| crystal | symmetry | system | theory | result |
|---|---|---|---|---|
| A-type La2O3 | - | hafnium–nitrogen defect pair (Hf_La–N_O) | PBE0 | trap level Et − Ev (+3/0) 2.49 eV |
| GaAs | - | [111] axis strained uniaxially by +3.6% | PET-OMat-S+D3(BJ) (machine-learned potential) | lowest zone-center optical phonon frequency (negative if imaginary) 248.5 cm-1 |
| orthorhombic TbReCo(001) slab | Cmcm | - | r2SCAN | workfunction 2.58 eV |
| rhombohedral MgCdO2 | R3m | - | PBEsol | lowest zone-center optical phonon frequency (negative if imaginary) 84.51 cm-1 |